r²SCAN run on CaYFeTe4 [Pmm2] finished: unit-cell volume = 234.9 Å³, number of atoms in the cell = 7